DFT results

crystal; space group; method; unit cell volume (18 atoms) [Å³]
Pt₂Au₃Zn₄; C2/m, monoclinic; r²SCAN; 273.8